crystal & space group & functional & remark & formation energy [eV per atom] \\
\hline
MgSnPBi & I212121 & TPSS & doubtful: it includes the strain energy of another functional's geometry & -0.14 \\
BiAs$_7$O$_{12}$ & P1, #1 & SevenNet-0+D3(BJ) (machine-learned potential) & - & -1.22 \\